Calculated properties

Compound; Space group; Method; Result
Y₅Ga₂Ge; #140; r2SCAN; "average atomic basin volume of yttrium from Bader analysis 19.5 Å3; average atomic basin volume of gallium from Bader analysis 32.1 Å3; average atomic basin volume of germanium from Bader analysis 39.3 Å3"
La₂CuSiN; #11; r2SCAN; "imaginary part of the interband dielectric function at 3 eV 9.4; imaginary part of the interband dielectric function at 5 eV 7.9"
Pb₂Sb₂Te₄S; #164; r²SCAN+rVV10; enthalpy of formation -0.32 eV/atom
Mg4Mn4SnSi2Ge; I4mm; HSE06; theoretical E_g 0.00 eV
Ti₅GaSb₃; #193; r2SCAN; "C11 230 GPa; C12 83.4 GPa; C13 59.3 GPa; C33 252 GPa; C44 69.5 GPa"
Sr₇Zr(BO₃)₆; #148; r2SCAN; magnetization M 0.00 μ_B/atom
NiPtZn; #38; r2SCAN; "average Bader charge of Ni 0.15 e; average Bader charge of Pt -0.69 e; average Bader charge of Zn 0.54 e"
In4Sb3Se; I-42m; PBEsol + spin-orbit coupling; "Tc with μ* = 0.10 0.19 K; Tc with μ* = 0.16 0.00 K"